Simulation summary

Task: estimate the r2SCAN+rVV10 with HSE06 band edges result for Fm-3m CaS(100) on Fd-3m Ge(100), fit 2.
Answer: E_v(CaS) - E_v(Ge) -2.31 eV and E_c(CaS) - E_c(Ge) 0.411 eV

Task: estimate the r²SCAN result for orthorhombic Pd3Sn2Sb (Cmcm, #63).
Answer: electronic density of states N(E_F) with SO coupling 0.47 per eV per atom

Task: estimate the HSE result for a Tb_Cd center in stannite-type copper cadmium tin selenide (remark: 4f levels left out).
Answer: (0/+1) defect level above the top of the valence band 0.61 eV and (0/+1) defect level below the bottom of the conduction band 0.00 eV

Task: estimate the r²SCAN result for a (10-11)-oriented rhombohedral Ta7Rh6 surface (R-3m, #166) (8.8 Å film).
Answer: computed energy gap 0.0 eV

Q: What does r2SCAN+D3(BJ)-ATM give for Au substituting for Ge in Sr2GeO4 (P21/c) (1 in 4)?
A: The total spin moment per cell is 1 Bohr magnetons and the largest atomic spin magnetic moment is 0.318 Bohr magnetons.

Q: What does r²SCAN give for orthorhombic Sc3Co2Ge7 (Cmmm, #65)?
A: The E_f is -0.4 eV/atom.

Task: estimate the DD-RSH-CAM result for a S_Ge center in orthorhombic In2GeS4 (Pnma, #62) (remark: further charges may be stable).
Answer: (0/+2) defect level above the top of the valence band 0.42 eV and (0/+2) defect level below the bottom of the conduction band 1.01 eV

Task: estimate the rev-vdW-DF2 result for trigonal boron monoselenide (BSe) (P-3m1, #164).
Answer: volume 16 Å3/atom

Q: What does r2SCAN+SOC give for tetragonal ScFe2NiC (P4/mmm, #123)?
A: The orbital contribution to the Sc magnetic moment with spins oriented along the c axis is -0.003 Bohr magnetons, the m_L(Sc) with spins along the a direction is -0.003 Bohr magnetons and the m_L(Fe) with spins along the a direction is 0.041 Bohr magnetons.

Task: estimate the r²SCAN result for a-(HfO2)0.76(GeO2)0.24 (remark: a learned potential made the glass).
Answer: ε(0) 14.753

Q: What does r²SCAN give for triclinic lithium pyroarsenate (Li4As2O7) (P-1, #2)?
A: The band gap pressure coefficient is 44.8 meV/GPa, the computed ∂E_g/∂(ln V) is -2.31 eV, the computed volume deformation potential of the minimum direct band gap is -2.23 eV and the inverse volume compressibility is 51.5 GPa.

Task: estimate the r²SCAN result for orthorhombic Ba2GeS4 (Ama2, #40) (on the lattice of Ba2SiS4).
Answer: lowest zone-center optical phonon frequency (negative if imaginary) 41.57 cm^-1, mean clamped-ion dielectric constant 4.597 and zero-frequency electronic refractive index (directional average) 2.144

Q: What does r²SCAN give for monoclinic Rb2Na2IrO4 (P21/c, #14)?
A: The magnetization M is 0.0 μ_B/atom.

Task: estimate the r²SCAN result for trigonal ScAl2Si2 (P-3m1, #164).
Answer: bulk modulus B_0 87 GPa

Q: What does r²SCAN give for BaCu2CrS4 (I222) (remark: has imaginary modes; may be too low, without LO-TO splitting)?
A: The ω_max is 420 cm^-1.

Q: What does r²SCAN give for monoclinic Ti2TaNbCu8 (C2/m, #12) (-2% biaxial strain in the (010) plane)?
A: The lowest zone-center optical phonon frequency (negative if imaginary) is 84.72 cm^-1.

Q: What does r²SCAN give for rhombohedral K2Zr(BO3)2 (R-3m, #166)?
A: The ΔE_hull is 0.0 meV/atom, the cohesive energy is 6.19 eV/atom and the density is 3.37 g/cm³.

Q: What does r2SCAN+rVV10 give for a (01-12)-oriented rhombohedral Ga7Te10 surface (R32, #155) (terminated by 2 Te over 2 Ga)?
A: The workfunction is 4.5 eV.

Task: estimate the r2SCAN+rVV10 result for trigonal KMoO2F (P3121, #152).
Answer: G-modulus 75 GPa and E-modulus 191 GPa

Q: What does r²SCAN give for trigonal Mg6Rh2Ag (P-3m1, #164)?
A: The Rh-site V_zz is -1.17 ×10²¹ V/m², the rhodium electric field gradient (EFG) asymmetry parameter is 0.00, the Ag-site V_zz is 0.96 ×10²¹ V/m² and the silver electric field gradient (EFG) asymmetry parameter is 0.00.

Task: estimate the r2SCAN+rVV10 result for rhombohedral C12H24B2F8GdNa5O21 (R32, #155).
Answer: ΔE_hull 116 meV/atom, cohesive energy 4.69 eV/atom and density 2.23 g/cm³

Task: estimate the r²SCAN result for monoclinic CrNiB (C2/m, #12).
Answer: Cr-site V_zz -1.05 ×10²¹ V/m², chromium electric field gradient (EFG) asymmetry parameter 0.15, size of the Cr NMR quadrupolar coupling C_Q 3.80 MHz, highest zero-field quadrupole resonance frequency of the Cr nuclei 1.91 MHz, Ni-site V_zz -1.67 ×10²¹ V/m² and nickel electric field gradient (EFG) asymmetry parameter 0.31

Q: What does OFR2 give for tetragonal tungsten digermanide (WGe2) (I4/mmm, #139) (+1% biaxial strain in the (001) plane)?
A: The volume is 15 Å3/atom.

Q: What does r2SCAN+D3(BJ) give for trigonal Mg2Al2S2Se3 (P-3m1, #164) (-1.5% uniaxial strain along [1-100]) (remark: without LO-TO splitting)?
A: The highest optical phonon frequency at Γ is 584 cm^-1.